Task: estimate the HSE06 result for In$_3$AlP$_2$As$_2$ (P3m1) (-4.5% uniaxial strain parallel to [1-100]).
Answer: ⟨ε$_⊥$⟩ 1.220 %

Task: estimate the r2SCAN result for Ni6SiGe (R-3m) (+0.5% uniaxial strain along [0001]).
Answer: ⟨ε$_⊥$⟩ -0.125 %

Task: estimate the PBEsol result for USn (R-3m) (+2.4% uniaxial strain parallel to [0001]).
Answer: ⟨ε$_⊥$⟩ -0.384 %

Q: What does r2SCAN give for HfZrPt2AlBi (I-4) (-1% uniaxial strain along [001])?
A: The ⟨ε$_⊥$⟩ is 0.321 %.

Task: estimate the r2SCAN result for GaAlP2 (P3m1) (+3% uniaxial strain along [11-20]).
Answer: ⟨ε$_⊥$⟩ -0.689 %

Q: What does r2SCAN give for In$_3$Ga$_3$P$_5$As (P3m1) (+2% uniaxial strain parallel to [1-100])?
A: The ⟨ε$_⊥$⟩ is -0.483 %.

Q: What does r2SCAN+D3(BJ) give for 1T-VSe$_2$ (+2% uniaxial strain parallel to [0001])?
A: The ⟨ε$_⊥$⟩ is -0.202 %.

Task: estimate the r2SCAN result for L10 CoPt (P4/mmm) (+2% uniaxial strain parallel to [001]).
Answer: ⟨ε$_⊥$⟩ -0.542 %

Task: estimate the r2SCAN+rVV10 result for rhombohedral graphite (C) (R-3m) (-2% uniaxial strain along [0001]).
Answer: ⟨ε$_⊥$⟩ -0.008 %

Q: What does r2SCAN give for θ-MnN (-3% uniaxial strain parallel to [110])?
A: The ⟨ε$_⊥$⟩ is 0.874 %.